At the r2SCAN meta-GGA level, MnTaMoO6 [P42nm] shows a Néel temperature of 208 K, a magnetic transition temperature (MFA) of 314 K, a magnon bandwidth of 182 meV, a maximum magnon velocity of 11 km s⁻¹ and a slowest magnon speed of 9.0 km s⁻¹.
According to r2SCAN meta-GGA, CaRh2Al3 [Cmcm] has an elastic tensor component C11 of 104 GPa, an elastic tensor component C12 of 80.3 GPa, an elastic tensor component C13 of 46.6 GPa, an elastic tensor component C22 of 169 GPa, an elastic tensor component C23 of 77.2 GPa and an elastic tensor component C33 of 257 GPa.
According to r²SCAN+rVV10, Cs2AgRuCl6 [Fm-3m] has a cesium electric field gradient (Vzz) of 0.69 ×10²¹ V/m², a Cs quadrupolar asymmetry parameter ηQ of 0.00, an absolute value of eQV_zz/h at the cesium nucleus of 0.057 MHz, a highest-frequency Cs NQR line of 0.012 MHz, a silver electric field gradient (Vzz) of 0.191 ×10²¹ V/m² and an Ag quadrupolar asymmetry parameter ηQ of 0.00.
At the HISS level, Pd2CuAl [Fmmm] shows a theoretical energy band gap of 0.00 eV.